Simulation summary

r2SCAN+D4 predicts that alpha-NaAlO2 in R-3m has a volume of the conventional unit cell (hexagonal axes, 12 atoms) of 111.4 Å³.